DFT results

Formula & Space group & System & Method & net magnetic moment μ [μB per atom] & measured \\
\hline
AgGeTeO6 & C2/c & - & DFT-r2SCAN & 0.00 & - \\
2H delafossite AuAlO2 & - & - & DFT-r2SCAN & 0.00 & - \\
tetragonal Eu1 Gd4 N5 & I4/mmm & - & DFT-r2SCAN & 3.40 & - \\
Mn2O3 & Pbca & - & vdW-DF3-opt2 & 0.79 & - \\
monoclinic Co2 Hf4 In4 Sn1 & P2/m & - & DFT-r2SCAN & 0.00 & - \\
antiperovskite Co3InN & - & - & BEEF-vdW & 0.59 & - \\
monoclinic H2 I4 Zn3 & C2/c & - & DFT-HSE06 & 0.00 & - \\
cubic Cl6 Fe1 Fr2 Na1(110) & Fm-3m & 14.6 Å thick layer & DFT-PBEsol & 0.50 & - \\
tetragonal Pd4 Sb3 Sr2 Ti1 & P-4m2 & - & DFT-r2SCAN & 0.12 & - \\
hexagonal Ti4 Zr3 & P63/m & - & DFT-r2SCAN & 0.00 & - \\
cubic antiperovskite Ca3PN & - & - & r2SCAN+rVV10 & 0.00 & - \\
H4CuO2Cl2 & Pmna & at 7.5 GPa & HSE06+D3(BJ) & 0.11 & - \\
Heusler Co2MnSi & Fm-3m & - & DFT-r2SCAN & 1.25 & saturation moment per atom 1.23 μB (L2_1 Heusler) \\
Tl(OH)F2 & C2 & - & r2SCAN+rVV10 & 0.00 & - \\
Ge3N4 & P31c & - & DFT-HSE06 & 0.00 & - \\
Sr2MnZnO2Se2 & Cm & on the lattice of Sr2MnZnO2S2 & LDA+U & 0.00 & - \\
tetragonal La1 Mo1 O4 & P4/nbm & - & r2SCAN+U & 0.00 & - \\
monoclinic Li4 Ni1 O6 Os1 & C2 & - & r2SCAN+U & 0.00 & - \\
rhombohedral Ge22 H6 Hg1 P6 & R-3 & - & DFT-r2SCAN & 0.00 & - \\
orthorhombic Fe2 Mn3 Ni1 Pt2 & Pmm2 & ε_biax = -1.5% in the (001) plane & DFT-PBEsol & 1.62 & - \\
cubic Ca6 Ni16 Si7 & Fm-3m & - & DFT-r2SCAN & 0.10 & - \\
monoclinic Br8 Ca1 Na2 Np1 & P2/m & - & r2SCAN+rVV10 & 0.25 & - \\
rhombohedral Hf1 O12 V4 & R3c & - & DFT-HSE06 & 0.00 & - \\
tetragonal Ge2 Mo1 V5 & P-4m2 & - & DFT-r2SCAN & 0.00 & - \\